With r2SCAN meta-GGA, we obtain for vanadium telluride (V$_5$Te$_4$) in No. 87 (remark: doubtful; another spin order may be lower) a total magnetic moment of 8.65 μB/formula unit.
With HSE06 hybrid DFT, we obtain for cobalt oxide (CoO) in No. 66 a total magnetic moment of 0.00 μB/formula unit.
Calculations on FeGa in Pmna with r2SCAN meta-GGA yield a total magnetic moment of 0.00 μB/formula unit.
Calculations on the Ru-Co-Al compound Ru$_2$CoAl$_2$ in No. 139 with DFT-LDA (remark: another spin order may be lower) yield a total magnetic moment of 2.42 μB/formula unit.
Calculations on tungsten chromium oxide (WCrO$_4$) in No. 71 with MGGAC yield a total magnetic moment of 0.00 μB/formula unit.
Calculations on Ga2Al2O5 in C2/c with HSE06 hybrid DFT yield a total magnetic moment of 0.00 μB/formula unit.
Calculations on sodium tin arsenide (NaSn$_6$As$_7$) in No. 148 with r2SCAN meta-GGA yield a total magnetic moment of 0.00 μB/formula unit.
Calculations on bismuth technetium oxide (BiTcO$_5$) in No. 2 with rev-vdW-DF2 yield a total magnetic moment of 0.00 μB/formula unit.